{"formula": "Co2B(101) on top of CuAl2(101)", "xc": "r2SCAN+rVV10", "ideal work of separation [J m-2]": 3.85, "shortest nearest-neighbor distance across the interface [angstrom]": 2.15, "CPD [eV]": -0.0927}